Calculated properties

formula & symmetry & functional & result \\
\hline
BaAlV2O8 & P-3m1, trigonal & DFT (r2SCAN) & field gradient Vzz (Ba) -14.2 ×10²¹ V/m²; field gradient's asymmetry (Ba) 0.00; quadrupole coupling size (Ba) 80.9 MHz; highest NQR line (Ba) 40.4 MHz; field gradient Vzz (Al) -0.29 ×10²¹ V/m²; field gradient's asymmetry (Al) 0.00 \\
Ba2MgPd4Ge3 & P-4m2, tetragonal & DFT (r2SCAN) & field gradient Vzz (Ba) -3.66 ×10²¹ V/m²; field gradient's asymmetry (Ba) 0.38; quadrupole coupling size (Ba) 20.9 MHz; highest NQR line (Ba) 10.7 MHz; field gradient Vzz (Mg) 1.01 ×10²¹ V/m²; field gradient's asymmetry (Mg) 0.00 \\
Li2AgPaS4 & P2/m, monoclinic & DFT (r2SCAN) & field gradient Vzz (Ag) -1.69 ×10²¹ V/m²; field gradient's asymmetry (Ag) 0.39 \\
TiV5C6 & C2/m, monoclinic & DFT (r2SCAN) & field gradient Vzz (Ti) -0.29 ×10²¹ V/m²; field gradient's asymmetry (Ti) 0.08; quadrupole coupling size (Ti) 1.72 MHz; highest NQR line (Ti) 0.368 MHz \\
Ba3Ga2GeSi & Imm2, orthorhombic & DFT (r2SCAN) & field gradient Vzz (Ge) 5.15 ×10²¹ V/m²; field gradient's asymmetry (Ge) 0.95; quadrupole coupling size (Ge) 24.4 MHz; highest NQR line (Ge) 3.75 MHz; field gradient Vzz (Si) 2.08 ×10²¹ V/m²; field gradient's asymmetry (Si) 0.83 \\
YSc2InC & P4/mmm, tetragonal & DFT (r2SCAN) & field gradient Vzz (Y) -18.4 ×10²¹ V/m²; field gradient's asymmetry (Y) 0.00; field gradient Vzz (Sc) -10.7 ×10²¹ V/m²; field gradient's asymmetry (Sc) 0.02; quadrupole coupling size (Sc) 56.9 MHz; highest NQR line (Sc) 12.2 MHz \\
Nb3Zn & Pm-3m, cubic & DFT (r2SCAN) & field gradient Vzz (Nb) -0.87 ×10²¹ V/m²; field gradient's asymmetry (Nb) 0.00; quadrupole coupling size (Nb) 6.75 MHz; highest NQR line (Nb) 1.13 MHz; field gradient Vzz (Zn) 0.00 ×10²¹ V/m² \\
CsRhF6 & R-3, rhombohedral & DFT (r2SCAN) & field gradient Vzz (F) 18.0 ×10²¹ V/m²; field gradient's asymmetry (F) 0.48 \\